DFT results

HfNb₂MoC₄ [No. 12] by DFT-PBEsol => conventional cell volume (16 atoms) 176.6 Å³
La₃AlPo₆ [No. 36] by DFT-r2SCAN => conventional cell volume (Z = 4) 1568 Å³, volume per atom 39.21 Å³
HgZn₃Te₄ [No. 156] by PET-MAD-S 1.6 (machine-learned potential) => conventional cell volume 241.5 Å³, number of formula units Z 1
Mn₆ZnGaC₂ [No. 225] by DFT-r2SCAN => conventional cell volume 498.0 Å³, number of formula units Z 4
NaNpTiO5 [C2/c] by DFT-r2SCAN => conventional cell volume (32 atoms) 508.5 Å³
HfZrS₃Se [No. 6] by r2SCAN+D3(BJ) => conventional cell volume (6 atoms) 140.0 Å³
Lu4CON2 [R-3m] by DFT-r2SCAN => conventional cell volume (hexagonal axes, Z = 6) 660.0 Å³
CsNaPb2Se3 [P-1] by r2SCAN+rVV10 => conventional cell volume 443.9 Å³, number of formula units Z 2
ReO3-type AlF₃ by r2SCAN+rVV10 => conventional cell volume 46.20 Å³, number of formula units Z 1
Mn₂CoO₆ [No. 162] by r2SCAN+D3(BJ) => conventional cell volume (Z = 1) 93.42 Å³
Cu5SnSb3 [Imm2] by DFT (LDA) => conventional cell volume (18 atoms) 311.6 Å³, volume per atom 17.31 Å³
Co₇NiCu₂ [No. 166] by DFT-r2SCAN => conventional cell volume (hexagonal axes) 326.7 Å³, number of atoms in the cell 30